According to r2SCAN+rVV10, monoclinic MnYSrSe4 in P21/m has a conduction-band effective mass of 0.30 m₀.
According to r2SCAN+rVV10, Ba2MnTe3 in Cmcm has a conduction-band effective mass of 0.52 m₀.